[r²SCAN] Ta2AlC on SiGe(001): interface energy = 0.78 J/m²
[r²SCAN] MoNi₃ on a diamond (100) substrate: interface energy = 4.34 J/m²
[r²SCAN] PdSi on a Si (100) substrate, with interfacial P: interface energy = 0.89 J/m²
[r²SCAN] Ba on a ZnTe (110) substrate: interface energy = -3.04 J/m²
[r²SCAN] Sm on a BeTe (110) substrate: interface energy = -1.44 J/m²
[r²SCAN] Pt₂Ge on a diamond (111) substrate: interface energy = 3.37 J/m²
[r²SCAN] NbSi₂ on an InGaP₂ (110) substrate: interface energy = 1.29 J/m²
[r²SCAN] LaC₂ on an InGaP₂ (001) substrate: interface energy = -0.57 J/m²
[r²SCAN] Ir on a GaAs (110) substrate: interface energy = 1.02 J/m²
[r²SCAN] TiSi on a Si (110) substrate, with interfacial Sc: interface energy = 0.95 J/m²
[r²SCAN] Rh on AlGaSb2(001): interface energy = -1.59 J/m²
[r²SCAN] In on a 6H-SiC (0001) substrate: interface energy = 1.49 J/m²